Simulation summary

compound & space group & system & theory & result \\
\hline
LaRuCoB2 & I-4m2 & (100) surface, 7.5 Å film & r2SCAN+rVV10 & γ_surf 2.45 J/m² \\
C4H10HgS2 & C2/c & - & r2SCAN+rVV10 & electron occupation of the 3p subshell per sulfur atom 4.6; S 3p-band center vs. VBM (occupied states) -2.27 eV \\
NiO8Re2 & C2/m & - & r2SCAN+U+rVV10 & B/G 1.06; longitudinal wave velocity 2.87 km/s; sound velocity vT (shear mode) 1.85 km/s; average sound velocity 2.03 km/s; ΘD 250 K; glass limit of κ_lat 0.62 W/m·K \\
hexagonal antiperovskite Ba3NSb & - & barium-site vacancy (V_Ba) & r2SCAN+rVV10 with HSE06 band edges & no. of unpaired e⁻ (charge +1) 1; no. of unpaired e⁻ (charge 0) 0.00; no. of unpaired e⁻ (charge -2) 0.00 \\
GaInSe3 & P21/m & 2D sheet, 2 layers & HSE06+D3(BJ) & E_vac − E_VBM 6.58 eV \\
La2(SO4)3 & C2/c & - & HSE06 hybrid DFT & electronic dielectric constant 2.63; refractive index 1.62; refractive index anisotropy (Δn) 0.045; below-bandgap Fresnel reflectance 0.056; clamped-ion polarisability 21.1 Å³ per formula unit \\
AlGaO3 & R32 & native aluminum interstitial (Al_i) & r2SCAN with HSE06 band edges & (+/0) level relative to the valence band maximum 5.99 eV; (+/0) level's depth below the conduction band minimum 0.03 eV \\
Rh2Y2Zn & Immm & - & r2SCAN meta-GGA & L* value 74; a* 3; CIELAB b* 0.00; CIELAB chroma C* 3 \\